| Crystal | Space group | Method | Unscreened plasma energy of free electrons [eV] | Least unscreened plasma energy over polarisations [eV] | Lowest plasmon [eV] | Sunlight absorbed by an opaque piece [%] | Daylight through a 10 nm film [%] | Width of hyperbolic range [eV] |
|---|---|---|---|---|---|---|---|---|
| YTa3C4 | Cmmm | r²SCAN | 5.53 | 5.24 | 21.78 | 46 | 47 | 0.00 |